Computed values

NbSi₂P₄ [R3m, No. 160] was studied in r2SCAN+D4, where its volume of the unit cell (hexagonal axes, 21 atoms) equals 405.1 Å³.
LaFe₂Si₂ [I4/mmm, No. 139] was studied in PBE, where its unit cell volume equals 163.1 Å³ and its number of formula units Z equals 2.